First-principles data

Compound	Symmetry	Case	Theory	Result
SnSi2N4	Pm	Sb substituting for Si (site 3 of 4), 1 in 8	hybrid DFT (HSE06)	theoretical highest occupied to lowest unoccupied eigenvalue gap 1.300 eV; total spin moment ms of the cell 1 Bohr magnetons; highest spin magnetic moment among all atomic sites 0.322 Bohr magnetons
La₂H₂Cl₃I	#156	neutral Laᵢ, 32-atom supercell	HSE12s	theoretical highest occupied to lowest unoccupied eigenvalue gap 0.058 eV; total spin moment ms of the cell 3 Bohr magnetons; highest spin magnetic moment among all atomic sites 0.333 Bohr magnetons
La₅Y₃S₈	#166	neutral V_{La} (site 1 of 3), 32-atom supercell	hybrid DFT (HSE06)	theoretical highest occupied to lowest unoccupied eigenvalue gap 0.000 eV
shandite (Ni₃Pb₂S₂)	-	-	DFT (r2SCAN)	theoretical highest occupied to lowest unoccupied eigenvalue gap 0.000 eV
ordered Sn₀.₃₇₅Ge₀.₂₅Si₀.₃₇₅	#25	neutral Ge_{Sn} (site 2 of 3), 32-atom supercell	rSCAN	theoretical highest occupied to lowest unoccupied eigenvalue gap 0.000 eV
In₄Ga₂TeSe₅	#156	Zn_{Ga} (next to 1 In and 3 Se), on 1 of 6 sublattice sites	rev-vdW-DF2	theoretical highest occupied to lowest unoccupied eigenvalue gap 0.000 eV
HfSe3	P21/m	Pb substituting for Se (site 2 of 3), 1 in 24	DFT (r2SCAN)	theoretical highest occupied to lowest unoccupied eigenvalue gap 0.000 eV